* RePd₅ (Cmmm, #65): PET-OMat-S (machine-learned potential) unit-cell volume (Z = 2) 181.2 Å³